Computed values

Task: estimate the r2SCAN+rVV10 result for a face-centered cubic Ag(100)/cubic MgS(100) junction.
Answer: shortest nearest-neighbour distance across the interface 2.68 Å and interface dipole barrier 0.728 eV

Q: What does r2SCAN give for Cd1 Ni1 Zr1 in #63?
A: The Zr 4d partial density of states at the Fermi level per eV per Zr atom is 0.57, the Ni 3d partial density of states at the Fermi level per eV per Ni atom is 0.23 and the Cd 4d partial density of states at the Fermi level per eV per Cd atom is 0.005.